{"formula": "monoclinic intermetallic Pd4Pt3Cu2", "sg": "C2/m, No. 12", "xc": "DFT-r2SCAN", "copper electric field gradient (Vzz) [×10²¹ V/m²]": 0.39, "Cu quadrupolar coupling constant CQ (absolute value) [MHz]": 2.07, "highest ν_NQR(Cu) [MHz]": 1.04}
{"formula": "monoclinic KNa4SbO5", "sg": "C2/m, No. 12", "xc": "DFT-r2SCAN", "potassium electric field gradient (Vzz) [×10²¹ V/m²]": -9.04, "quadrupole asymmetry parameter for potassium": 0.91, "K quadrupolar coupling constant CQ (absolute value) [MHz]": 13.2, "highest ν_NQR(K) [MHz]": 7.44, "antimony electric field gradient (Vzz) [×10²¹ V/m²]": 25.9, "quadrupole asymmetry parameter for antimony": 0.08}
{"formula": "orthorhombic RbNaTiS3 (rubidium sodium titanium sulfide)", "sg": "Cmcm, No. 63", "xc": "r2SCAN+rVV10", "rubidium electric field gradient (Vzz) [×10²¹ V/m²]": 4.50, "quadrupole asymmetry parameter for rubidium": 0.59, "Rb quadrupolar coupling constant CQ (absolute value) [MHz]": 14.5, "highest ν_NQR(Rb) [MHz]": 7.67, "sodium electric field gradient (Vzz) [×10²¹ V/m²]": 0.37, "quadrupole asymmetry parameter for sodium": 0.83}
{"formula": "monoclinic intermetallic MgIn3Ga4", "sg": "C2/m, No. 12", "xc": "DFT-r2SCAN", "magnesium electric field gradient (Vzz) [×10²¹ V/m²]": 1.34, "quadrupole asymmetry parameter for magnesium": 0.23, "Mg quadrupolar coupling constant CQ (absolute value) [MHz]": 6.44, "highest ν_NQR(Mg) [MHz]": 1.91}
{"formula": "trigonal MgSnTeO6", "sg": "P321, No. 150", "xc": "DFT-r2SCAN", "magnesium electric field gradient (Vzz) [×10²¹ V/m²]": 0.28, "quadrupole asymmetry parameter for magnesium": 0.86, "Mg quadrupolar coupling constant CQ (absolute value) [MHz]": 1.37, "highest ν_NQR(Mg) [MHz]": 0.370, "tin electric field gradient (Vzz) [×10²¹ V/m²]": -3.86, "quadrupole asymmetry parameter for tin": 0.06}
{"formula": "tetragonal trinickel boride (Ni3B)", "sg": "I-4, No. 82", "xc": "DFT-r2SCAN", "boron electric field gradient (Vzz) [×10²¹ V/m²]": 0.48, "quadrupole asymmetry parameter for boron": 0.27, "B quadrupolar coupling constant CQ (absolute value) [MHz]": 0.466, "highest ν_NQR(B) [MHz]": 0.236}
{"formula": "tetragonal intermetallic ZrPt6In", "sg": "P4/mmm, No. 123", "xc": "DFT-r2SCAN", "zirconium electric field gradient (Vzz) [×10²¹ V/m²]": -0.31, "quadrupole asymmetry parameter for zirconium": 0.00, "Zr quadrupolar coupling constant CQ (absolute value) [MHz]": 1.31, "highest ν_NQR(Zr) [MHz]": 0.394, "indium electric field gradient (Vzz) [×10²¹ V/m²]": 1.64, "quadrupole asymmetry parameter for indium": 0.00}
{"formula": "CaYRhGa", "sg": "Amm2", "xc": "DFT-r2SCAN", "calcium electric field gradient (Vzz) [×10²¹ V/m²]": -1.30, "quadrupole asymmetry parameter for calcium": 0.80, "Ca quadrupolar coupling constant CQ (absolute value) [MHz]": 1.29, "highest ν_NQR(Ca) [MHz]": 0.257, "yttrium electric field gradient (Vzz) [×10²¹ V/m²]": -5.66, "quadrupole asymmetry parameter for yttrium": 0.32}
{"formula": "orthorhombic Ti3Cu4Ge4 (titanium copper germanide)", "sg": "Immm, No. 71", "xc": "DFT-r2SCAN", "copper electric field gradient (Vzz) [×10²¹ V/m²]": -1.06, "quadrupole asymmetry parameter for copper": 0.14, "Cu quadrupolar coupling constant CQ (absolute value) [MHz]": 5.66, "highest ν_NQR(Cu) [MHz]": 2.84}
{"formula": "Zr2MoRu5B2", "sg": "P4/mbm", "xc": "DFT-r2SCAN", "zirconium electric field gradient (Vzz) [×10²¹ V/m²]": -3.12, "quadrupole asymmetry parameter for zirconium": 0.65, "Zr quadrupolar coupling constant CQ (absolute value) [MHz]": 13.3, "highest ν_NQR(Zr) [MHz]": 3.73, "molybdenum electric field gradient (Vzz) [×10²¹ V/m²]": -0.39, "quadrupole asymmetry parameter for molybdenum": 0.00}
{"formula": "Rb3La2AcSe6", "sg": "C2/m", "xc": "r2SCAN+rVV10", "lanthanum electric field gradient (Vzz) [×10²¹ V/m²]": 3.95, "quadrupole asymmetry parameter for lanthanum": 0.00, "La quadrupolar coupling constant CQ (absolute value) [MHz]": 19.7, "highest ν_NQR(La) [MHz]": 4.22, "actinium electric field gradient (Vzz) [×10²¹ V/m²]": 12.4, "quadrupole asymmetry parameter for actinium": 0.00}
{"formula": "Au6SiBi2", "sg": "Fm-3m", "xc": "DFT-r2SCAN", "silicon electric field gradient (Vzz) [×10²¹ V/m²]": 0.00, "bismuth electric field gradient (Vzz) [×10²¹ V/m²]": 0.00}
{"formula": "monoclinic intermetallic LaCoZn", "sg": "C2/m, No. 12", "xc": "DFT-r2SCAN", "lanthanum electric field gradient (Vzz) [×10²¹ V/m²]": 3.98, "quadrupole asymmetry parameter for lanthanum": 0.13, "La quadrupolar coupling constant CQ (absolute value) [MHz]": 19.8, "highest ν_NQR(La) [MHz]": 4.24, "cobalt electric field gradient (Vzz) [×10²¹ V/m²]": 4.96, "quadrupole asymmetry parameter for cobalt": 0.39}
{"formula": "rhombohedral Ca2Pt3O8 (calcium platinum oxide)", "sg": "R-3m, No. 166", "xc": "DFT-r2SCAN", "calcium electric field gradient (Vzz) [×10²¹ V/m²]": -3.02, "quadrupole asymmetry parameter for calcium": 0.00, "Ca quadrupolar coupling constant CQ (absolute value) [MHz]": 2.98, "highest ν_NQR(Ca) [MHz]": 0.639}
{"formula": "tetragonal intermetallic MgIn5Ga", "sg": "P4/mmm, No. 123", "xc": "DFT-r2SCAN", "magnesium electric field gradient (Vzz) [×10²¹ V/m²]": 0.14, "quadrupole asymmetry parameter for magnesium": 0.00, "Mg quadrupolar coupling constant CQ (absolute value) [MHz]": 0.678, "highest ν_NQR(Mg) [MHz]": 0.204, "gallium electric field gradient (Vzz) [×10²¹ V/m²]": 0.91, "quadrupole asymmetry parameter for gallium": 0.00}
{"formula": "rhombohedral intermetallic Ag8Ga6Sn", "sg": "R-3, No. 148", "xc": "DFT-r2SCAN", "gallium electric field gradient (Vzz) [×10²¹ V/m²]": -3.98, "quadrupole asymmetry parameter for gallium": 0.40, "Ga quadrupolar coupling constant CQ (absolute value) [MHz]": 16.5, "highest ν_NQR(Ga) [MHz]": 8.45, "tin electric field gradient (Vzz) [×10²¹ V/m²]": -11.9, "quadrupole asymmetry parameter for tin": 0.00}
{"formula": "triclinic intermetallic Ni13Pd2", "sg": "P-1, No. 2", "xc": "DFT-r2SCAN", "palladium electric field gradient (Vzz) [×10²¹ V/m²]": 2.40, "quadrupole asymmetry parameter for palladium": 0.24, "Pd quadrupolar coupling constant CQ (absolute value) [MHz]": 38.3, "highest ν_NQR(Pd) [MHz]": 11.4}
{"formula": "monoclinic intermetallic Ba8NiAu2Zn", "sg": "P2/m, No. 10", "xc": "DFT-r2SCAN", "nickel electric field gradient (Vzz) [×10²¹ V/m²]": -1.74, "Ni quadrupolar coupling constant CQ (absolute value) [MHz]": 6.82, "highest ν_NQR(Ni) [MHz]": 3.42, "zinc electric field gradient (Vzz) [×10²¹ V/m²]": 1.98}
{"formula": "orthorhombic intermetallic BaCa5", "sg": "Cmmm, No. 65", "xc": "DFT-r2SCAN", "barium electric field gradient (Vzz) [×10²¹ V/m²]": 0.64, "quadrupole asymmetry parameter for barium": 0.70, "Ba quadrupolar coupling constant CQ (absolute value) [MHz]": 3.64, "highest ν_NQR(Ba) [MHz]": 1.96}
{"formula": "Li3Pd4Ge", "sg": "I4/mmm", "xc": "DFT-r2SCAN", "palladium electric field gradient (Vzz) [×10²¹ V/m²]": -1.76, "quadrupole asymmetry parameter for palladium": 0.02, "Pd quadrupolar coupling constant CQ (absolute value) [MHz]": 28.1, "highest ν_NQR(Pd) [MHz]": 8.44, "germanium electric field gradient (Vzz) [×10²¹ V/m²]": 1.36, "quadrupole asymmetry parameter for germanium": 0.00}
{"formula": "orthorhombic tantalum pentoxide (Ta2O5)", "sg": "Pbam, No. 55", "xc": "DFT-r2SCAN", "tantalum electric field gradient (Vzz) [×10²¹ V/m²]": 28.8, "quadrupole asymmetry parameter for tantalum": 0.10, "Ta quadrupolar coupling constant CQ (absolute value) [MHz]": 2204, "highest ν_NQR(Ta) [MHz]": 472}
{"formula": "tetragonal NaEuCu2F8 (sodium europium copper fluoride)", "sg": "I422, No. 97", "xc": "r2SCAN+U", "sodium electric field gradient (Vzz) [×10²¹ V/m²]": 0.26, "quadrupole asymmetry parameter for sodium": 0.00, "Na quadrupolar coupling constant CQ (absolute value) [MHz]": 0.655, "highest ν_NQR(Na) [MHz]": 0.327, "copper electric field gradient (Vzz) [×10²¹ V/m²]": -16.9, "quadrupole asymmetry parameter for copper": 0.05}
{"formula": "rhombohedral Tl3AsS3", "sg": "R3m, No. 160", "xc": "r2SCAN+rVV10", "thallium electric field gradient (Vzz) [×10²¹ V/m²]": -11.1, "quadrupole asymmetry parameter for thallium": 0.22, "arsenic electric field gradient (Vzz) [×10²¹ V/m²]": -17.9, "quadrupole asymmetry parameter for arsenic": 0.00, "As quadrupolar coupling constant CQ (absolute value) [MHz]": 135, "highest ν_NQR(As) [MHz]": 67.3}
{"formula": "monoclinic intermetallic YPt2Zn2", "sg": "P2_1/m, No. 11", "xc": "DFT-r2SCAN", "yttrium electric field gradient (Vzz) [×10²¹ V/m²]": -6.57, "quadrupole asymmetry parameter for yttrium": 0.67}
{"formula": "trigonal RbTlInCl6 (rubidium thallium indium chloride)", "sg": "P312, No. 149", "xc": "r2SCAN+rVV10", "indium electric field gradient (Vzz) [×10²¹ V/m²]": -0.60, "quadrupole asymmetry parameter for indium": 0.01, "In quadrupolar coupling constant CQ (absolute value) [MHz]": 11.2, "highest ν_NQR(In) [MHz]": 1.86, "chlorine electric field gradient (Vzz) [×10²¹ V/m²]": -10.1, "quadrupole asymmetry parameter for chlorine": 0.85}
{"formula": "LaTe2", "sg": "Immm", "xc": "r2SCAN+rVV10", "lanthanum electric field gradient (Vzz) [×10²¹ V/m²]": -2.12, "quadrupole asymmetry parameter for lanthanum": 0.80, "La quadrupolar coupling constant CQ (absolute value) [MHz]": 10.6, "highest ν_NQR(La) [MHz]": 2.11}
{"formula": "trigonal KVTeO6", "sg": "P-31c, No. 163", "xc": "DFT-r2SCAN", "potassium electric field gradient (Vzz) [×10²¹ V/m²]": -1.70, "quadrupole asymmetry parameter for potassium": 0.00, "K quadrupolar coupling constant CQ (absolute value) [MHz]": 2.47, "highest ν_NQR(K) [MHz]": 1.24, "vanadium electric field gradient (Vzz) [×10²¹ V/m²]": 0.197, "quadrupole asymmetry parameter for vanadium": 0.00}
{"formula": "ScZrTi2Sb2", "sg": "I4mm", "xc": "DFT-r2SCAN", "scandium electric field gradient (Vzz) [×10²¹ V/m²]": -2.43, "quadrupole asymmetry parameter for scandium": 0.09, "Sc quadrupolar coupling constant CQ (absolute value) [MHz]": 12.9, "highest ν_NQR(Sc) [MHz]": 2.77, "zirconium electric field gradient (Vzz) [×10²¹ V/m²]": -6.50, "quadrupole asymmetry parameter for zirconium": 0.07}
{"formula": "rhombohedral Na3Tl3SnI8 (sodium thallium tin iodide)", "sg": "R-3m, No. 166", "xc": "r2SCAN+rVV10", "tin electric field gradient (Vzz) [×10²¹ V/m²]": 0.25, "quadrupole asymmetry parameter for tin": 0.00}
{"formula": "Na4Al3Ge3O12Br", "sg": "P-43n", "xc": "DFT-r2SCAN", "oxygen electric field gradient (Vzz) [×10²¹ V/m²]": 9.11, "quadrupole asymmetry parameter for oxygen": 0.26, "O quadrupolar coupling constant CQ (absolute value) [MHz]": 5.64, "highest ν_NQR(O) [MHz]": 1.67, "bromine electric field gradient (Vzz) [×10²¹ V/m²]": 0.00}
{"formula": "rhombohedral intermetallic Y4IrPd2", "sg": "R-3m, No. 166", "xc": "DFT-r2SCAN", "palladium electric field gradient (Vzz) [×10²¹ V/m²]": -4.06, "quadrupole asymmetry parameter for palladium": 0.00, "Pd quadrupolar coupling constant CQ (absolute value) [MHz]": 64.8, "highest ν_NQR(Pd) [MHz]": 19.4}
{"formula": "tetragonal Pd5AgAs (palladium silver arsenide)", "sg": "P4/mmm, No. 123", "xc": "DFT-r2SCAN", "silver electric field gradient (Vzz) [×10²¹ V/m²]": 0.37, "quadrupole asymmetry parameter for silver": 0.00, "arsenic electric field gradient (Vzz) [×10²¹ V/m²]": 0.77, "quadrupole asymmetry parameter for arsenic": 0.00, "As quadrupolar coupling constant CQ (absolute value) [MHz]": 5.75, "highest ν_NQR(As) [MHz]": 2.88}